Calculated properties

formula; space group; method; result
ordered Fe₅Sn₀.₅Si₀.₅; No. 12; GGA-PBEsol; "conventional cell volume 275.8 Å³; number of atoms in the cell 24"
NaSi₃Ge₃; No. 36; HSE06; "conventional cell volume 568.9 Å³; number of formula units Z 4; volume per atom 20.32 Å³"
In2GaP3; P3m1; GFN1-xTB (tight binding); "conventional cell volume (6 atoms) 149.2 Å³; volume per atom 24.87 Å³"
HfFeNiSi₂; No. 66; LDA; "conventional cell volume 257.8 Å³; number of atoms in the cell 20; volume per atom 12.89 Å³"
CuAg₃Si₂Se₆; No. 1; r²SCAN; "conventional cell volume 280.7 Å³; number of atoms in the cell 12"
ordered Ba₀.₅Ca₀.₅Mn₂As₂; No. 6; GGA-PBEsol; conventional cell volume (10 atoms) 188.7 Å³
Sr2YScNi4Zn2; C222; PET-OMat-S (machine-learned potential); "conventional cell volume 402.6 Å³; number of formula units Z 2; volume per atom 20.13 Å³"
Zr₂N₂Se; No. 164; r2SCAN+rVV10; "conventional cell volume (5 atoms) 76.20 Å³; volume per atom 15.24 Å³"